DFT results

Compound & Symmetry & System & Theory & Relaxation volume of one Fe interstitial [Å3] & Change in total magnetization of the cell upon insertion of one Fe atom [μ_B] \\
\hline
CuGa5O8 & F-43m & interstitial Fe & r2SCAN meta-GGA & 17.5 & 4 \\